DFT-r2SCAN gives Pt4Th3 (R-3) an unscreened plasma energy of the conduction electrons of 2.80 eV, a minimum principal-axis bare plasma energy ħω_p,min of 2.38 eV, an energy of the lowest-lying plasmon of 13.56 eV, a −ε′/ε″ (633 nm) of 0.04, an opaque-surface solar absorptance α_sol of 43 % and a visible light transmittance of a 10 nm film of 30 %.

DFT-r2SCAN predicts that NSi3V5 (P6_3/mcm) has an unscreened plasma energy of the conduction electrons of 2.88 eV, a minimum principal-axis bare plasma energy ħω_p,min of 2.74 eV, an energy of the lowest-lying plasmon of 18.55 eV, an opaque-surface solar absorptance α_sol of 43 %, a visible light transmittance of a 10 nm film of 26 % and a width of the hyperbolic region of 0.00 eV.

DFT-r2SCAN predicts that AuGe2In3Sr3 (P-62m) has an unscreened plasma energy of the conduction electrons of 2.77 eV, a minimum principal-axis bare plasma energy ħω_p,min of 2.53 eV, an energy of the lowest-lying plasmon of 11.98 eV, a threshold photon energy ħω_ib for interband absorption of 0.42 eV, a −ε′/ε″ (633 nm) of 0.10 and an opaque-surface solar absorptance α_sol of 43 %.

DFT-r2SCAN gives InLa2Rh2 (Immm) an unscreened plasma energy of the conduction electrons of 3.67 eV, a minimum principal-axis bare plasma energy ħω_p,min of 3.02 eV, an energy of the lowest-lying plasmon of 10.47 eV, an opaque-surface solar absorptance α_sol of 45 %, a visible light transmittance of a 10 nm film of 27 % and a width of the hyperbolic region of 0.00 eV.

r²SCAN+rVV10 predicts that Se4SrZr2 (Cmcm) has an unscreened plasma energy of the conduction electrons of 1.71 eV, a minimum principal-axis bare plasma energy ħω_p,min of 1.08 eV, an energy of the lowest-lying plasmon of 17.53 eV, an opaque-surface solar absorptance α_sol of 67 %, a visible light transmittance of a 10 nm film of 55 % and a width of the hyperbolic region of 0.31 eV.

DFT-r2SCAN gives NPtTaV2 (P4/mmm) an unscreened plasma energy of the conduction electrons of 3.69 eV, an energy of the lowest-lying plasmon of 14.02 eV, an opaque-surface solar absorptance α_sol of 45 %, a visible light transmittance of a 10 nm film of 17 % and an average interband ε₂ between 800 and 2500 nm of 30.

r²SCAN+U+rVV10 gives VO2Te (C2/m) an unscreened plasma energy of the conduction electrons of 7.25 eV, a minimum principal-axis bare plasma energy ħω_p,min of 0.26 eV, an energy of the lowest-lying plasmon of 12.34 eV, a −ε′/ε″ (633 nm) of 1.6, an opaque-surface solar absorptance α_sol of 40 % and a visible light transmittance of a 10 nm film of 55 %.

DFT-r2SCAN predicts that Li2AgSn (Fm-3m) has an unscreened plasma energy of the conduction electrons of 7.17 eV, an energy of the lowest-lying plasmon of 12.21 eV, a −ε′/ε″ (633 nm) of 0.16, an opaque-surface solar absorptance α_sol of 30 %, a visible light transmittance of a 10 nm film of 25 % and an average interband ε₂ between 800 and 2500 nm of 15.

DFT-r2SCAN predicts that MgPt (P4/mmm) has an unscreened plasma energy of the conduction electrons of 7.43 eV, a minimum principal-axis bare plasma energy ħω_p,min of 6.28 eV, an energy of the lowest-lying plasmon of 15.65 eV, a −ε′/ε″ (633 nm) of 0.84, an opaque-surface solar absorptance α_sol of 26 % and a visible light transmittance of a 10 nm film of 29 %.

DFT-r2SCAN gives AuNiRhSc (Pmmm) an unscreened plasma energy of the conduction electrons of 4.01 eV, a minimum principal-axis bare plasma energy ħω_p,min of 3.79 eV, an energy of the lowest-lying plasmon of 11.83 eV, an opaque-surface solar absorptance α_sol of 43 %, a visible light transmittance of a 10 nm film of 12 % and a width of the hyperbolic region of 0.00 eV.

DFT-r2SCAN gives CCaRh3 (Pm-3m) an unscreened plasma energy of the conduction electrons of 4.28 eV, an energy of the lowest-lying plasmon of 11.86 eV, an opaque-surface solar absorptance α_sol of 44 %, a visible light transmittance of a 10 nm film of 17 % and an average interband ε₂ between 800 and 2500 nm of 19.

DFT-r2SCAN predicts that Ir3Ru (Pm-3m) has an unscreened plasma energy of the conduction electrons of 10.15 eV, an energy of the lowest-lying plasmon of 20.07 eV, a −ε′/ε″ (633 nm) of 0.54, an opaque-surface solar absorptance α_sol of 21 %, a visible light transmittance of a 10 nm film of 9 % and an average interband ε₂ between 800 and 2500 nm of 46.

DFT-r2SCAN gives GeLaNi (I4_1md) an unscreened plasma energy of the conduction electrons of 2.76 eV, a minimum principal-axis bare plasma energy ħω_p,min of 2.33 eV, an energy of the lowest-lying plasmon of 13.80 eV, a −ε′/ε″ (633 nm) of 0.25, an opaque-surface solar absorptance α_sol of 46 % and a visible light transmittance of a 10 nm film of 36 %.

DFT-r2SCAN gives Mg2Pd3Ag (P4/mmm) an unscreened plasma energy of the conduction electrons of 6.65 eV, a minimum principal-axis bare plasma energy ħω_p,min of 6.18 eV, a −ε′/ε″ (633 nm) of 0.76, an opaque-surface solar absorptance α_sol of 30 %, a visible light transmittance of a 10 nm film of 34 % and a width of the hyperbolic region of 0.00 eV.

DFT-r2SCAN gives Ho2Cu2In (P4/mbm) an unscreened plasma energy of the conduction electrons of 4.04 eV, a minimum principal-axis bare plasma energy ħω_p,min of 3.35 eV, an energy of the lowest-lying plasmon of 13.60 eV, a −ε′/ε″ (633 nm) of 0.13, an opaque-surface solar absorptance α_sol of 40 % and a visible light transmittance of a 10 nm film of 34 %.

DFT-r2SCAN gives Ca2Ga5MgPd2 (P4/mbm) an unscreened plasma energy of the conduction electrons of 4.53 eV, a minimum principal-axis bare plasma energy ħω_p,min of 4.19 eV, an energy of the lowest-lying plasmon of 13.65 eV, a −ε′/ε″ (633 nm) of 0.54, an opaque-surface solar absorptance α_sol of 31 % and a visible light transmittance of a 10 nm film of 23 %.